compound, space group, functional, remark, result
smithsonite (ZnCO3), R-3c, BLYP, -, "unit cell volume (hexagonal axes, Z = 6) 302.7 Å³"
Pb3ZrHf2O9, Pmm2, WC, -, conventional cell volume 213.0 Å³; number of formula units Z 1
NaGaSTe, Cc, r2SCAN+SOC, -, volume of the conventional unit cell (16 atoms) 443.2 Å³
BaB2C2, "P4/mbm, No. 127", r2SCAN, -, volume of the unit cell 133.0 Å³; number of formula units Z 2
ZnAgZr4, Cmmm, PBE, -, volume of the conventional unit cell (12 atoms) 252.7 Å³
NiRh4Pt4, "I4/mmm, No. 139", r2SCAN, -, volume of the unit cell 256.1 Å³; number of atoms in the cell 18
Cu3Au8Al2, Cmmm, r2SCAN, -, unit cell volume (26 atoms) 442.8 Å³
TiGeO4, "I41/a, No. 88", PBEsol, -, unit-cell volume (Z = 4) 225.3 Å³; volume per atom 9.389 Å³
RhAu4, Immm, PBEsol, -, cell volume 162.7 Å³; number of formula units Z 2
Lu5In3, "P63/mcm, No. 193", r2SCAN0, -, unit cell volume 434.2 Å³; number of formula units Z 2
LaInS3, "P21/m, No. 11", r2SCAN+rVV10, -, unit cell volume 262.7 Å³; number of formula units Z 2
BaTa5O8, "P4/m, No. 83", r2SCAN, -, volume of the unit cell (Z = 1) 179.6 Å³; volume per atom 12.83 Å³
Ti2Cr2CN3, "R-3m, No. 166", PBEsol, -, unit cell volume (hexagonal axes) 211.6 Å³; number of atoms in the cell 24
Mn4Fe2PbSi, "P-4m2, No. 115", PET-OMat-S (machine-learned potential), -, unit cell volume (8 atoms) 100.9 Å³; volume per atom 12.61 Å³
TiMnO4, "P2/c, No. 13", PBEsol, not the ground state, unit cell volume (Z = 2) 114.7 Å³
MgSnO2, "P4mm, No. 99", MACE-MPA-0+D3(BJ) (machine-learned potential), -, volume of the conventional unit cell 68.53 Å³; number of atoms in the cell 4; volume per atom 17.13 Å³
BaIr3B2, "P6/mmm, No. 191", HSE06, -, conventional cell volume (Z = 1) 84.35 Å³
MnFeGeO4, "Cmc21, No. 36", r2SCAN+U, -, conventional cell volume (56 atoms) 636.7 Å³; volume per atom 11.37 Å³
BaEu4Cd, P4/mmm, HSE06, doubtful: it relaxed to a cell whose proportions differ from the given one's by over 8%, cell volume 284.1 Å³; number of atoms in the cell 6
Ga5NP4, "R3m, No. 160", r2SCAN, -, "cell volume (hexagonal axes, Z = 3) 553.1 Å³; volume per atom 18.44 Å³"
SnPbGe2, "Pmm2, No. 25", r2SCAN, -, unit-cell volume (4 atoms) 121.2 Å³
CaLaLiS3, C2/m, PBEsol, -, volume of the unit cell 537.1 Å³; number of formula units Z 4
SrHgCu2As2, "P-3m1, No. 164", PET-OMat-S (machine-learned potential), -, cell volume (Z = 1) 123.0 Å³
Ca6NiSb2, P-62m, r2SCAN, -, conventional cell volume 266.7 Å³; number of formula units Z 1
Pt2NiCu3, "I41/amd, No. 141", EAM (force field), -, unit-cell volume 288.9 Å³; number of atoms in the cell 24
InGaAl6As8, "Cm, No. 8", r2SCAN, -, cell volume V (32 atoms) 752.1 Å³
Ti2CN, "P63/mmc, No. 194", r2SCAN, -, conventional cell volume (8 atoms) 79.84 Å³
Bi2Se, "P-3m1, No. 164", r2SCAN+rVV10, -, unit cell volume (Z = 3) 286.2 Å³; volume per atom 31.80 Å³
La2Al4Sn3Si, "Amm2, No. 38", r2SCAN, -, unit-cell volume (20 atoms) 473.3 Å³
MoFe3, "Pmmn, No. 59", PBEsol, -, unit-cell volume (8 atoms) 89.79 Å³; volume per atom 11.22 Å³
ordered Ga0.5Al0.5N, "Cm, No. 8", PET-OMAD-S (machine-learned potential), -, unit cell volume (16 atoms) 174.8 Å³
BeZnS2, "P-4m2, No. 115", PBE+U, -, unit-cell volume (Z = 1) 68.95 Å³; volume per atom 17.24 Å³